DFT results

Rb4Cd3Br10 [I4/mmm, No. 139] by r²SCAN+rVV10 → mean Bader basin volume (Rb) 30.5 Å³, mean Bader basin volume (Cd) 16.4 Å³, mean Bader basin volume (Br) 39.1 Å³
C6H12MgO14P2 [P-1, No. 2], p-type carriers by r²SCAN + spin-orbit coupling (remark: The holes are so heavy that they may hop rather than move in bands, which the calculation assumes) → highest power factor over relaxation time (300 K) 4.8 ×10¹⁰ W/(m K² s), highest power factor over relaxation time (600 K) 5.6 ×10¹⁰ W/(m K² s), highest power factor over relaxation time (900 K) 4.8 ×10¹⁰ W/(m K² s)
monoclinic hafnium dioxide, La hopping between interstitial positions, triply positive by RPA+ on r²SCAN's orbitals (remark: In r2SCAN a form with the displaced host atom further from the guest, or the host further rearranged, lies up to 0.1 eV below the lowest compact form; this method missed its lab check) → migration barrier (along [1 1 0]) 2.09 eV
K2CaZrSe4 [P2/m, No. 10] by r²SCAN+rVV10 → mean Bader basin volume (K) 21.2 Å³, mean Bader basin volume (Ca) 13.5 Å³, mean Bader basin volume (Zr) 13.9 Å³, mean Bader basin volume (Se) 37.6 Å³
KHF [C2/m] by r²SCAN+rVV10 → electrons per atom (filled shells, K 3p) 6.0, band centre from the valence band top (filled shells, K 3p) -9.87 eV, electrons per atom (filled shells, H 1s) 1.0, band centre from the valence band top (filled shells, H 1s) -4.09 eV, electrons per atom (filled shells, F 2p) 5.8, band centre from the valence band top (filled shells, F 2p) -0.31 eV
α-quartz germanium oxide, Cl dopant on an O site (Cl_{O}) by r²SCAN with HSE06 band edges → unpaired electrons (charge +1) 0.00, unpaired electrons (charge 0) 1, unpaired electrons (charge -1) 0.00
Ca6HfO8 [Fm-3m, No. 225], O vacancy (V_{O}), site 24e at 0.22 0 0 by r²SCAN with HSE06 band edges (remark: further charges may be stable) → zero phonon line (electron capture at charge +2) 3.10 eV, relaxation energy (electron capture at charge +2) 0.97 eV, mean phonon energy (electron capture at charge +2) 52 meV, lower bound on the Huang Rhys factor (electron capture at charge +2) 18.7, classical barrier to nonradiative capture (electron capture at charge +2) 1.16 eV, emission peak if radiative (electron capture at charge +2) 2.13 eV
C32H18F4 [P-1] by r²SCAN+rVV10 → nearest neighbours (C–H) 1.08 Å, nearest neighbours (C–F) 1.37 Å, nearest neighbours (C–C) 1.38 Å